Calculated properties

[LAK] tetragonal Al₂PdRu (space group P4/mmm) (remark: doubtful: it includes the strain energy of another functional's geometry): energy of mixing from PdAl and RuAl in the Pm-3m structure = -95.83 meV/atom